DFT results

With r2SCAN meta-GGA, we obtain for LiPt2Al (P4/mmm) a bulk elastic modulus of 170 GPa.

Calculations on MgMn₂Pd₅ (I4/mmm) with r2SCAN meta-GGA yield an E_f of -0.5 eV per atom.

With r2SCAN+U, we obtain for alpha-FeO₄S an average partial charge on iron by Bader partitioning of 1.59 e, an average partial charge on sulfur by Bader partitioning of 4.11 e and an average partial charge on oxygen by Bader partitioning of -1.43 e.

Calculations on F₂OTa (P4/mmm) with PET-OMat-S (machine-learned potential) yield a mean atomic volume of 17 A^3/atom.